First-principles data

Crystal  Space group  Functional  Remark  Result
tetragonal Ca2Rh  #139  optB88-vdW  -  cell volume V (Z = 2) 155.2 Å³; volume per atom 25.87 Å³
monoclinic Y6AlN7  #12  DFT (PBE)  -  cell volume V 392.6 Å³; number of formula units Z 2
Hg3ZnSe4  I-42m  DFT-LDA  -  cell volume V (16 atoms) 421.9 Å³
tetragonal Li2Mg12ScAlO16  #123  r²SCAN+rVV10  -  cell volume V 294.1 Å³; number of atoms in the cell 32
monoclinic Pt3SSe3Te2  #8  DFT (PBEsol)  -  cell volume V (Z = 2) 377.8 Å³
orthorhombic ThBN  #63  DFT (r2SCAN)  -  cell volume V 161.6 Å³; number of atoms in the cell 12; volume per atom 13.47 Å³
rhombohedral Cd3Zn2Se2Te3  #160  DFT (r2SCAN)  -  cell volume V (hexagonal axes, 30 atoms) 900.5 Å³; volume per atom 30.02 Å³
Ba24Hf5RuO36  P-3  DFT (r2SCAN)  -  cell volume V 1198 Å³; number of atoms in the cell 66
HfSnO4  I41/amd  BEEF-vdW  -  cell volume V 320.4 Å³; number of atoms in the cell 24; volume per atom 13.35 Å³
α-TiPt  -  DFT (r2SCAN)  -  cell volume V (Z = 2) 61.65 Å³
K2Sn2AsSb  P3m1  DFT (PBE)  -  cell volume V (6 atoms) 212.0 Å³
rhombohedral ThAl2C  #166  MACE-MPA-0 (machine-learned potential)  -  cell volume V (hexagonal axes) 682.1 Å³; number of atoms in the cell 36
tetragonal CdZnO2  #122  hybrid DFT (HSE06)  -  cell volume V 222.9 Å³; number of atoms in the cell 16; volume per atom 13.93 Å³
Al4P2BiAs  I-4  DFT (PBEsol)  -  cell volume V (Z = 2) 375.1 Å³; volume per atom 23.44 Å³
La2TeI2  R-3m  vdW-DF-cx  -  cell volume V (hexagonal axes) 563.9 Å³; number of atoms in the cell 15
monoclinic PbSnSTe  #12  N12  doubtful: the cell's symmetry or starting geometry may have kept it from a lower structure  cell volume V (Z = 4) 458.5 Å³; volume per atom 28.66 Å³
trigonal Ga3PAsSb  #156  DFT (PBEsol)  -  cell volume V 142.2 Å³; number of atoms in the cell 6
monoclinic Cu2MgSnS4  #6  r²SCAN+rVV10  -  cell volume V 147.0 Å³; number of atoms in the cell 8
SnGe7Pb4  P3m1  PET-MAD-S 1.6 (machine-learned potential)  -  cell volume V 361.7 Å³; number of formula units Z 1
tetragonal VPd12Cu3  #123  DFT (r2SCAN)  -  cell volume V 227.7 Å³; number of formula units Z 1; volume per atom 14.23 Å³
monoclinic Ba2SrMg2P4  #12  PET-OMAD-S (machine-learned potential)  -  cell volume V (Z = 2) 461.4 Å³
tetragonal TaCuRhZn  #119  DFT-LDA  doubtful: it relaxed to a cell whose proportions differ from the given one's by over 8%  cell volume V (8 atoms) 109.2 Å³
monoclinic ScGeSbTe4  #3  PET-OMat-S (machine-learned potential)  -  cell volume V (Z = 2) 440.5 Å³
rhombohedral GaRuF6  #148  DFT (r2SCAN)  -  cell volume V (hexagonal axes, Z = 3) 285.4 Å³